{"compound": "AuCr₂Te₄", "space_group": "Fd-3m", "method": "r2SCAN+rVV10", "cell volume V [Å³]": 1468, "number of formula units Z": 8}
{"compound": "zinc-blende MgSe", "space_group": "F-43m", "method": "r2SCAN+rVV10", "volume of the unit cell (8 atoms) [Å³]": 207.8, "volume per atom [Å³]": 25.97}